Simulation summary

compound & space group & system & method & remark & result & experiment \\
\hline
orthorhombic PdAu2In3 & No. 65 & - & r2SCAN & elastically unstable & density 11.4 g/cm³ & - \\
BaCaGa & P4/nmm & - & PBEsol & - & elastic constant C33 28.32 GPa; elastic constant C44 9.55 GPa; Drude plasma energy (mean over directions) 3.501 eV; Drude plasma energy (in the basal plane) 4.006 eV; Drude plasma energy (along c) 2.162 eV; resistivity times mean free path, ρλ (mean over directions) 19.88 10⁻¹⁶ Ω m² & - \\
monoclinic CdHg3SSeTe2 & No. 8 & - & Stillinger-Weber (force field) & - & volume 29.9 Å³ per atom & - \\
Cs2CeI4Cl2 & C2/m & - & r2SCAN+rVV10 & - & hole mass (along b) 0.70 m_e; hole mass (at 6° from a) 12 m_e; hole mass (at 6° from the normal to the ab plane) 35 m_e & - \\
WGe2 & I4/mmm & +2.4% biaxial strain in the (001) plane & HSE06 & - & volume 15.5 Å³ per atom & - \\
orthorhombic Ca4(CN2)N2 & No. 62 & Ca_i center & r2SCAN with HSE06 band edges & further charges may be stable & transition level above valence band (+2/0) 1.51 eV; transition level below conduction band (+2/0) 1.28 eV & - \\
cubic ZrTiMoPd & No. 216 & - & r2SCAN & - & volume 16.9 Å³ per atom & - \\
monoclinic Pt2Te & No. 12 & - & r2SCAN & - & calculated band gap 0.00 eV & - \\
cubic ZnSe & - & Co_Zn center & r2SCAN with HSE06 band edges & further charges may be stable & transition level above valence band (0/-1) 2.21 eV; transition level below conduction band (0/-1) 0.20 eV & - \\
monoclinic ordered GeSe0.5S1.5 & No. 8 & electron transport & r2SCAN with spin–orbit coupling & - & Seebeck coefficient at 600 K (doping 1e+18 per cm³) -520 μV/K; Seebeck coefficient at 600 K (doping 1e+19 per cm³) -324 μV/K; Seebeck coefficient at 600 K (doping 1e+20 per cm³) -146 μV/K; Seebeck coefficient at 600 K (doping 1e+21 per cm³) -62 μV/K & - \\
rhombohedral FeCuS3 & No. 148 & - & HSEsol & - & magnetic moment 0.00 μB per atom & - \\
Ac2BeO4 & Pnma & - & r2SCAN & - & formation energy -3.42 eV per atom & - \\
trigonal LiYBe2H8 & No. 164 & - & r2SCAN & - & field gradient Vzz (Li) -0.067 ×10²¹ V/m²; field gradient's asymmetry (Li) 0.00; quadrupole coupling size (Li) 0.065 MHz; highest NQR line (Li) 0.032 MHz; field gradient Vzz (Y) -8.89 ×10²¹ V/m²; field gradient's asymmetry (Y) 0.00 & - \\
rhombohedral ScTi2Fe9 & No. 166 & - & r2SCAN & - & magnetic moment 1.46 μB per atom & - \\
orthorhombic TiIn & No. 62 & - & r2SCAN & - & formation energy -0.20 eV per atom & - \\
cubic Sr2RuH6 & No. 225 & - & r2SCAN & - & energy above hull 0.0 meV/atom; cohesive energy 3.36 eV/atom; density 4.29 g/cm³ & density = 4.25 g/cm³ (fluorite-type metal lattice) \\
trigonal ordered Mg0.5Cd0.5Se & No. 156 & - & r2SCAN and r2SCAN+rVV10 & signs depend on the cell's orientation & electrons' part of the Pockels coefficient (r22) 1.11 pm/V; electrons' part of the Pockels coefficient (r33) 1.61 pm/V; electrons' part of the Pockels coefficient (r13) -0.63 pm/V; electrons' part of the Pockels coefficient (r51) -0.63 pm/V & - \\
rhombohedral ZrVMn4 & No. 160 & - & r2SCAN & - & permittivity at 633 nm (ε1) 3.2; permittivity at 633 nm (ε2) 28 & - \\
tetragonal ordered Hf2In2.5Al0.5 & No. 83 & (1 3 0) surface plane & r2SCAN+rVV10 & - & work function 4.15 eV & - \\
tetragonal In3Te & No. 123 & - & r2SCAN+rVV10 & - & elastic constant (C11) 55.2 GPa; elastic constant (C12) 16.4 GPa; elastic constant (C13) 28.0 GPa; elastic constant (C33) 59.2 GPa; elastic constant (C44) 11.1 GPa; elastic constant (C66) 11.5 GPa & - \\
NiV2F12 & P-1 & - & r2SCAN+U+rVV10 & - & exfoliation energy 16.0 meV/Å²; exfoliation energy 24 meV/atom; layer ionisation energy 9.37 eV; layer electron affinity 6.92 eV & - \\
rhombohedral Bi4Se3(0001)/monoclinic AlGa3N4(010) [wurtzite (11-20)] interface & - & - & r2SCAN+rVV10 & this method failed a lab check: work of separation & work of separation 0.554 J/m² & - \\
monoclinic In4NPAs2 & No. 6 & - & MS0 & - & calculated gap between filled and empty levels 0.000 eV & - \\
tetragonal ordered In0.5Al0.5P & No. 122 & - & PET-OMat-S (machine-learned potential) & - & lowest optical phonon at the zone centre (negative if imaginary) 80.54 cm⁻¹ & - \\